Computed values

Within LDA, Sc5MnCu4 (P4/mmm) (remark: doubtful: the run may have ended in a false, metastable or unconverged electronic or spin state) is found to have a total magnetic moment of 0.00 μB per formula unit.